compound; space group; functional; volume of the unit cell [Å³]; number of atoms in the cell; volume per atom [Å³]
C15 LuRh2; Fd-3m, No. 227; DFT-r2SCAN; 408.7; 24; 17.03